First-principles data

Task: estimate the r²SCAN result for orthorhombic Tb2Ni3B6 (Cmmm, no. 65).
Answer: total magnetization excluding 4f moments 0.57 μB per formula unit, μ₀M (excl. 4f moments) 0.057 T and degree of spin polarisation at the Fermi energy in per cent (4f moments omitted) 18

Q: What does r2SCAN+U give for Ba2Tb2Mn4O11 (Ibam)?
A: The total magnetization excluding 4f moments is 0.00 μB per formula unit.